Computed values

compound	space group	functional	result
tetragonal LaAuSn3	I4mm, tetragonal	r2SCAN	cell volume V (10 atoms) 271.1 Å³
rhombohedral Li4Ag2ZnGa	R3m, rhombohedral	PBEsol	unit cell volume (hexagonal axes) 355.2 Å³; number of formula units Z 3